Compound	Space group	Theory	Remark	Result
InB6Sb7	R3, #146	revTPSS	-	m_e* 0.30 m0
AuGaTe	P21/c, #14	r²SCAN+rVV10	-	Au 5d orbital occupancy per atom 9.6; centroid of the occupied Au 5d PDOS (E_VBM = 0) -4.48 eV; Ga 4s orbital occupancy per atom 1.3; centroid of the occupied Ga 4s PDOS (E_VBM = 0) -6.18 eV; Ga 4p orbital occupancy per atom 2.0; Te 5s orbital occupancy per atom 1.7
PtAg3	Pm-3m, #221	DFT-PBEsol	-	ω_ln including spin–orbit interaction 11.7 meV; product λ⟨ω²⟩ of EPC constant and mean square phonon frequency (SOC included) 27 meV²
AgTeBr4	Cccm, #66	r²SCAN+rVV10	-	reflectance at a wavelength of 450 nm 30 %; reflectance at a wavelength of 550 nm 40 %; reflectance at a wavelength of 633 nm 50 %; reflectance at a wavelength of 650 nm 52 %
WCoRu	Ima2, #46	DFT (r2SCAN)	-	partial DOS of W 5d states at E_F per eV and W atom 0.43; partial DOS of Co 3d states at E_F per eV and Co atom 0.91; partial DOS of Ru 4d states at E_F per eV and Ru atom 0.87
Ge3SSe2	C2/c, #15	PET-OMat-S (machine-learned potential)	without LO-TO splitting	highest phonon wavenumber at q = 0 (without LO–TO splitting) 178 cm⁻¹
beta-niobium monohydride	-	PET-MAD-S 1.6 (machine-learned potential)	-	E_form -0.25 eV per atom
Mn5CrO8	C2/m, #12	r²SCAN+U	-	E_form -2.12 eV per atom